First-principles data

Task: estimate the DFT (r2SCAN) result for Al₂CuIr₂NiZr₂ [P4̄m2, no. 115].
Answer: conventional cell volume 122.9 Å³ and number of formula units Z 1

Q: What does DFT (r2SCAN) give for spinel Rh₂CdO₄?
A: The conventional cell volume is 685.1 Å³ and the number of formula units Z is 8.

Task: estimate the GAM result for BiAgCa [P6₃mc, no. 186] (remark: doubtful: it relaxed to a cell whose proportions differ from the given one's by over 8%).
Answer: conventional cell volume 174.1 Å³ and number of atoms in the cell 6

Q: What does MACE-MPA-0 (machine-learned potential) give for CdPb₄S₃Se₂ [I4mm, no. 107]?
A: The conventional cell volume is 544.2 Å³, the number of atoms in the cell is 20 and the volume per atom is 27.21 Å³.

Task: estimate the DFT (r2SCAN) result for Pt₂Ca₄Si [P4/mmm, no. 123].
Answer: conventional cell volume 173.6 Å³ and number of formula units Z 1

Q: What does PET-OMat-S (machine-learned potential) give for Ga₅PdSc [P4/mmm, no. 123]?
A: The conventional cell volume is 124.9 Å³ and the number of atoms in the cell is 7.

Q: What does r²SCAN+rVV10 give for Ag₂ICl [P3m1, no. 156]?
A: The conventional cell volume is 120.6 Å³ and the number of formula units Z is 1.

Task: estimate the DFT (r2SCAN) result for chalcopyrite CuGaTe2 [I-42d].
Answer: conventional cell volume (16 atoms) 437.3 Å³

Q: What does PET-OMAD-S (machine-learned potential) give for B₄PBiSb₂ [R3m, no. 160]?
A: The conventional cell volume (hexagonal axes, Z = 3) is 401.0 Å³.

Task: estimate the r²SCANh result for NaV2O5 [Pmmn].
Answer: conventional cell volume 192.8 Å³, number of atoms in the cell 16 and volume per atom 12.05 Å³

Task: estimate the r²SCAN+rVV10 result for PrSmS3 [Pnma].
Answer: conventional cell volume 468.8 Å³, number of formula units Z 4 and volume per atom 23.44 Å³

Q: What does optB88-vdW give for Ta2Te [P4/nmm]?
A: The conventional cell volume (6 atoms) is 134.4 Å³ and the volume per atom is 22.41 Å³.

Task: estimate the DFT (r2SCAN) result for ZnAg₂SiO₄ [I4̄, no. 82].
Answer: conventional cell volume (Z = 2) 207.1 Å³

Q: What does DFT (r2SCAN) give for BiRhBa [Pnma, no. 62]?
A: The conventional cell volume (12 atoms) is 325.0 Å³ and the volume per atom is 27.08 Å³.

Task: estimate the LAK result for α-Al2O3 [R-3c].
Answer: conventional cell volume (hexagonal axes) 256.8 Å³ and number of formula units Z 6

Q: What does r²SCAN+rVV10 give for C9H16N2O3 [P-1]?
A: The conventional cell volume (60 atoms) is 479.4 Å³.

Q: What does r²SCAN+rVV10 give for C₂₀H₁₃F₃N₂O₂ [P1̄, no. 2]?
A: The conventional cell volume is 793.6 Å³ and the number of atoms in the cell is 80.

Q: What does DFT (r2SCAN) give for Al₃Au₃Sr [Pmmn, no. 59]?
A: The conventional cell volume is 275.8 Å³ and the number of atoms in the cell is 14.

Q: What does MS-B86bl give for TiPtIn [P63/mmc]?
A: The conventional cell volume (Z = 2) is 103.8 Å³.

Q: What does r²SCAN+rVV10 give for Tl₂CdGePo₄ [I4̄2m, no. 121]?
A: The conventional cell volume (Z = 2) is 532.3 Å³.

Q: What does WC give for Au?
A: The conventional cell volume is 69.02 Å³, the number of atoms in the cell is 4 and the volume per atom is 17.25 Å³.

Task: estimate the DFT (r2SCAN) result for MgCs₃H₅ [P4/mmm, no. 123].
Answer: conventional cell volume 401.8 Å³, number of atoms in the cell 18 and volume per atom 22.32 Å³

Q: What does r²SCAN+rVV10 give for NaCl-type SnS?
A: The conventional cell volume (8 atoms) is 193.6 Å³.

Task: estimate the rVV10 result for CS₂ [P4₂/mnm, no. 136].
Answer: conventional cell volume 154.7 Å³, number of formula units Z 2 and volume per atom 25.79 Å³